DFT results

Task: estimate the r2SCAN result for triclinic Bi4O11V2 (space group P-1, triclinic).
Answer: strongest infrared line 717 cm-1, strongest infrared line's intensity 3714 km/mol, total infrared intensity 22118 km/mol and highest polar longitudinal frequency 955 cm-1

Task: estimate the r2SCAN result for monoclinic Ag3F7Sn (space group Cm, monoclinic).
Answer: strongest infrared line 265 cm-1, strongest infrared line's intensity 320 km/mol, total infrared intensity 2157 km/mol and highest polar longitudinal frequency 571 cm-1

Q: What does r²SCAN+rVV10 and r²SCAN give for monoclinic BiPSr2Zn (space group P2_1/m, monoclinic)?
A: The strongest infrared line is 357 cm-1, the strongest infrared line's intensity is 612 km/mol, the total infrared intensity is 1798 km/mol and the highest polar longitudinal frequency is 386 cm-1.

Task: estimate the r2SCAN result for orthorhombic AsBePSn (space group I2_12_12_1, orthorhombic).
Answer: strongest infrared line 542 cm-1, strongest infrared line's intensity 323 km/mol, total infrared intensity 1118 km/mol and highest polar longitudinal frequency 560 cm-1

Q: What does r2SCAN give for orthorhombic Bi2CrO6 (space group Aea2, orthorhombic)?
A: The strongest infrared line is 439 cm-1, the strongest infrared line's intensity is 1223 km/mol, the total infrared intensity is 10754 km/mol and the highest polar longitudinal frequency is 993 cm-1.

Task: estimate the r2SCAN result for Ca2ZrO4 (space group Pbam).
Answer: strongest infrared line 286 cm-1, strongest infrared line's intensity 1979 km/mol, total infrared intensity 6203 km/mol and highest polar longitudinal frequency 658 cm-1

Task: estimate the r2SCAN result for tetragonal lithium tellurate (space group P4_122, tetragonal).
Answer: strongest infrared line 397 cm-1, strongest infrared line's intensity 516 km/mol, total infrared intensity 3746 km/mol and highest polar longitudinal frequency 820 cm-1

Task: estimate the r2SCAN result for monoclinic BIN2Sr2 (space group P2_1/m, monoclinic).
Answer: strongest infrared line 1722 cm-1, strongest infrared line's intensity 1176 km/mol, total infrared intensity 3556 km/mol and highest polar longitudinal frequency 1773 cm-1

Q: What does r²SCAN+U and HSE06 give for monoclinic CrF5Ti (space group C2/m, monoclinic)?
A: The strongest infrared line is 547 cm-1, the strongest infrared line's intensity is 1004 km/mol, the total infrared intensity is 2696 km/mol and the highest polar longitudinal frequency is 727 cm-1.

Task: estimate the r²SCAN+rVV10 and r²SCAN result for monoclinic lead metavanadate (space group C2/m, monoclinic).
Answer: strongest infrared line 796 cm-1, strongest infrared line's intensity 2651 km/mol, total infrared intensity 11211 km/mol and highest polar longitudinal frequency 1021 cm-1

Task: estimate the r²SCAN+rVV10 and r²SCAN result for hexagonal tungsten disulfide (space group P-6m2, hexagonal).
Answer: strongest infrared line 356 cm-1, strongest infrared line's intensity 5.49 km/mol, total infrared intensity 8.13 km/mol and highest polar longitudinal frequency 442 cm-1

Task: estimate the r2SCAN result for wollastonite (calcium metasilicate) (space group P-1, triclinic).
Answer: strongest infrared line 954 cm-1, strongest infrared line's intensity 365 km/mol, total infrared intensity 3427 km/mol and highest polar longitudinal frequency 1135 cm-1